Calculated properties

cubic Mn2MoW (No. 225); r2SCAN; net spin moment: 0.70 Bohr magnetons per atom